Calculated properties

r²SCAN gives tetragonal AlPS₄ in I4̄ a conventional cell volume (12 atoms) of 272.2 Å³ and a volume per atom of 22.68 Å³. r²SCAN gives tetragonal Ni₂AlSi₃ in P4̄m2 a cell volume V (6 atoms) of 79.44 Å³. MACE-MPA-0 (machine-learned potential) gives tetragonal CdTiCo₆C₂ in P4/mmm a cell volume (10 atoms) of 108.5 Å³. SOGGA gives orthorhombic Ta₂NbW₅ in Fmmm a unit cell volume of 518.0 Å³ and a number of formula units Z of 4.